Calculated properties

According to PET-OMAD-S (machine-learned potential), Pb₃Sn₃S₂Se₄ in P3̄m1 has a unit cell volume (Z = 1) of 317.3 Å³ and a volume per atom of 26.44 Å³.

At the PBEsol level, RbYS₂ in R3̄m shows a unit cell volume (hexagonal axes) of 316.9 Å³ and a number of atoms in the cell of 12.

According to HSE06+D3(BJ), palladium diselenide (PdSe₂) in Pnnm has a unit cell volume of 118.3 Å³ and a number of formula units Z of 2.

According to PBEsol, MgLi2SiTe4 in I-42m has a unit cell volume of 473.1 Å³ and a number of formula units Z of 2.